| Crystal | Symmetry | Method | Result |
|---|---|---|---|
| LaSn<sub>2</sub>Se<sub>4</sub> | No. 63 | r²SCAN+rVV10 | energy above hull 96 meV/atom; cohesive energy 4.20 eV/atom; states at Fermi level 0.46 per eV per atom; unenhanced Sommerfeld coefficient 7.63 mJ/(mol K²); density 6.00 g/cm³; formation energy with spin-orbit coupling -1.056 eV/atom |
| YRu<sub>3</sub>AlSn | No. 194 | PBEsol+DMFT | electronic heat capacity coefficient γ 23.136 mJ/(mol K²) |